- hexagonal CoCrGe [P6_3/mmc]: r2SCAN interband ε2 (0.5 eV) 34, interband ε2 (0.75 eV) 32, interband ε2 (1 eV) 27, interband ε2 (1.25 eV) 32, interband ε2 (1.5 eV) 23, interband ε2 (2 eV) 15
- monoclinic P6ScY5 [C2/m]: r2SCAN interband ε2 (0.5 eV) 0.60, interband ε2 (0.75 eV) 0.61, interband ε2 (1 eV) 7.3, interband ε2 (1.25 eV) 11, interband ε2 (1.5 eV) 13, interband ε2 (2 eV) 10
- LaZrGe [I4/mmm]: r2SCAN interband ε2 (0.5 eV) 29, interband ε2 (0.75 eV) 22, interband ε2 (1 eV) 20, interband ε2 (1.25 eV) 21, interband ε2 (1.5 eV) 20, interband ε2 (2 eV) 16
- monoclinic Au2Sn4Y3 [C2/m]: r2SCAN interband ε2 (3 eV) 16, interband ε2 (5 eV) 7.8
- tetragonal Al5Ca2Ga2 [P4/mmm]: r2SCAN interband ε2 (3 eV) 16, interband ε2 (5 eV) 5.0
- orthorhombic AsNbZr [Pmmn]: r2SCAN interband ε2 (3 eV) 19, interband ε2 (5 eV) 8.9
- YPt4GaAl2 [R-3m]: r2SCAN interband ε2 (0.5 eV) 23, interband ε2 (0.75 eV) 36, interband ε2 (1 eV) 49, interband ε2 (1.25 eV) 33, interband ε2 (1.5 eV) 29, interband ε2 (2 eV) 21
- orthorhombic Pt2Si3Y2 [Cmcm]: r2SCAN interband ε2 (0.5 eV) 40, interband ε2 (0.75 eV) 21, interband ε2 (1 eV) 19, interband ε2 (1.25 eV) 21, interband ε2 (1.5 eV) 19, interband ε2 (2 eV) 19
- cubic AuMgPdTi [F-43m]: r2SCAN interband ε2 (0.5 eV) 74, interband ε2 (0.75 eV) 28, interband ε2 (1 eV) 19, interband ε2 (1.25 eV) 17, interband ε2 (1.5 eV) 15, interband ε2 (2 eV) 14
- tetragonal IrRhTaV [I-4m2]: r2SCAN interband ε2 (3 eV) 23, interband ε2 (5 eV) 14
- Ba3Ge5 [Cmcm]: r2SCAN interband ε2 (0.5 eV) 16, interband ε2 (0.75 eV) 23, interband ε2 (1 eV) 13, interband ε2 (1.25 eV) 13, interband ε2 (1.5 eV) 11, interband ε2 (2 eV) 9.3
- tetragonal CoPd2Pt [P4mm]: r2SCAN interband ε2 (0.5 eV) 83, interband ε2 (0.75 eV) 58, interband ε2 (1 eV) 48, interband ε2 (1.25 eV) 43, interband ε2 (1.5 eV) 32, interband ε2 (2 eV) 21
- In2GaBi [P21/m]: r²SCAN+rVV10 interband ε2 (0.5 eV) 184, interband ε2 (0.75 eV) 110, interband ε2 (1 eV) 79, interband ε2 (1.25 eV) 56, interband ε2 (1.5 eV) 39, interband ε2 (2 eV) 22
- orthorhombic CaSi2Sr [Pmc2_1]: r2SCAN interband ε2 (0.5 eV) 6.8, interband ε2 (0.75 eV) 10, interband ε2 (1 eV) 12, interband ε2 (1.25 eV) 9.7, interband ε2 (1.5 eV) 6.1, interband ε2 (2 eV) 13
- rhombohedral Al8HfZr3 [R3m]: r2SCAN interband ε2 (3 eV) 19, interband ε2 (5 eV) 11
- cubic BiIn7 [Fm-3m]: r2SCAN interband ε2 (3 eV) 7.3, interband ε2 (5 eV) 1.3
- AuTe2I [Pmma]: r²SCAN+rVV10 interband ε2 (3 eV) 8.8, interband ε2 (5 eV) 6.3
- hexagonal GeHfTi [P-62m]: r2SCAN interband ε2 (3 eV) 13, interband ε2 (5 eV) 9.7
- tetragonal Er2Ni2Sn [P4/mbm]: r2SCAN interband ε2 (0.5 eV) 51, interband ε2 (0.75 eV) 59, interband ε2 (1 eV) 30, interband ε2 (1.25 eV) 26, interband ε2 (1.5 eV) 26, interband ε2 (2 eV) 19
- Zr8Ga4CN3 [P-3m1]: r2SCAN interband ε2 (0.5 eV) 45, interband ε2 (0.75 eV) 28, interband ε2 (1 eV) 29, interband ε2 (1.25 eV) 26, interband ε2 (1.5 eV) 22, interband ε2 (2 eV) 21
- rhombohedral La2Ni9Zr [R-3m]: r2SCAN interband ε2 (0.5 eV) 73, interband ε2 (0.75 eV) 62, interband ε2 (1 eV) 63, interband ε2 (1.25 eV) 42, interband ε2 (1.5 eV) 33, interband ε2 (2 eV) 25
- tetragonal InPd2Zr2 [P4/mbm]: r2SCAN interband ε2 (0.5 eV) 48, interband ε2 (0.75 eV) 32, interband ε2 (1 eV) 31, interband ε2 (1.25 eV) 40, interband ε2 (1.5 eV) 24, interband ε2 (2 eV) 22
- Au4InGeSb2 [Fmmm]: r2SCAN interband ε2 (0.5 eV) 62, interband ε2 (0.75 eV) 38, interband ε2 (1 eV) 33, interband ε2 (1.25 eV) 34, interband ε2 (1.5 eV) 25, interband ε2 (2 eV) 28
- orthorhombic CEu2GeIr2 [Immm]: r2SCAN interband ε2 (0.5 eV) 38, interband ε2 (0.75 eV) 36, interband ε2 (1 eV) 25, interband ε2 (1.25 eV) 26, interband ε2 (1.5 eV) 18, interband ε2 (2 eV) 8.6
- hexagonal AlPdSc [P-62m]: r2SCAN interband ε2 (3 eV) 11, interband ε2 (5 eV) 8.7
- Mg3IrPd2 [Cmmm]: r2SCAN interband ε2 (3 eV) 8.7, interband ε2 (5 eV) 4.9
- tetragonal Ca2Ga7Pt [P-4m2]: r2SCAN interband ε2 (0.5 eV) 42, interband ε2 (0.75 eV) 34, interband ε2 (1 eV) 28, interband ε2 (1.25 eV) 22, interband ε2 (1.5 eV) 19, interband ε2 (2 eV) 28
- ZrRu3C [Pm-3m]: r2SCAN interband ε2 (0.5 eV) 31, interband ε2 (0.75 eV) 24, interband ε2 (1 eV) 20, interband ε2 (1.25 eV) 12, interband ε2 (1.5 eV) 8.5, interband ε2 (2 eV) 17
- Sc3RhPdPtGa3 [P-6]: r2SCAN interband ε2 (3 eV) 15, interband ε2 (5 eV) 8.4
- cubic MoZn4Zr [F-43m]: r2SCAN interband ε2 (0.5 eV) 75, interband ε2 (0.75 eV) 34, interband ε2 (1 eV) 42, interband ε2 (1.25 eV) 30, interband ε2 (1.5 eV) 22, interband ε2 (2 eV) 23
- Sc2AgAu3 [P4mm]: r2SCAN interband ε2 (0.5 eV) 12, interband ε2 (0.75 eV) 8.1, interband ε2 (1 eV) 9.0, interband ε2 (1.25 eV) 13, interband ε2 (1.5 eV) 16, interband ε2 (2 eV) 20
- TmRu2 [P63/mmc]: r2SCAN interband ε2 (0.5 eV) 67, interband ε2 (0.75 eV) 63, interband ε2 (1 eV) 49, interband ε2 (1.25 eV) 43, interband ε2 (1.5 eV) 43, interband ε2 (2 eV) 35